Compound & Symmetry & Functional & Current spin polarisation P [%] \\
\hline
Ag4MgF7 & C2/m & DFT (r2SCAN) & -96 \\
triclinic I$_{6}$MnRbTl$_{2}$ & P1 & r2SCAN+U+rVV10 & -7 \\